DFT results

BaZn (space group Pm-3m, no. 221), at the lattice parameters of BaCd by r2SCAN => intrinsic resistivity at 300 K 37 uOhm cm
CGeMoW (space group P3m1, no. 156) by PBEsol => intrinsic resistivity at 300 K 21 uOhm cm
Ba (space group Im-3m), at 3 GPa by r2SCAN => intrinsic resistivity at 300 K 27 uOhm cm [experiment: Ba (Im-3m) at ambient pressure: resistivity 36 μΩ cm (293 K, electrical conductivity)]
omega-phase Ti, at 8 GPa by PBEsol => intrinsic resistivity at 300 K 42 uOhm cm [experiment: Ti (α hcp, P63/mmc) at ambient pressure: resistivity 42 μΩ cm]